Calculated properties

Within LDA, Al$_5$InN$_4$As$_2$ [Cm, monoclinic] is found to have a conventional cell volume of 342.9 Å³, a number of atoms in the cell of 24 and a volume per atom of 14.29 Å³. bismuth niobate (BiNbO$_4$) [I4$_1$/a, tetragonal] was studied in PBEsol, where its conventional cell volume equals 317.1 Å³ and its number of formula units Z equals 4.